Computed values

crystal & space group & method & long-wavelength refractive index from DMFT & measured \\
\hline
rhombohedral GaVO₃ & #148 & r2SCAN+DMFT at 600 K with no U on the anions, paramagnetic, at long wavelengths & 2.63 & - \\
hübnerite (manganese(II) tungstate) & - & PBEsol+DMFT at 600 K with no U on the anions, paramagnetic, at long wavelengths & 2.387 & refractive index = 2.22 (huebnerite, at 589 nm) \\